Within PBEsol, CoV6Si7 [P4/mmm, no. 123] is found to have a conventional cell volume of 170.1 Å³, a number of atoms in the cell of 14 and a volume per atom of 12.15 Å³. ZrSi5N8 [I-4, no. 82] was studied in rev-vdW-DF2, where its conventional cell volume (Z = 2) equals 299.2 Å³. YTlGeCl6 [P312] was studied in PBEsol, where its conventional cell volume (Z = 1) equals 276.5 Å³. Ga7Cs [R-3m, no. 166] was studied in PET-OMat-S (machine-learned potential), where its conventional cell volume (hexagonal axes, Z = 6) equals 1152 Å³ and its volume per atom equals 23.99 Å³.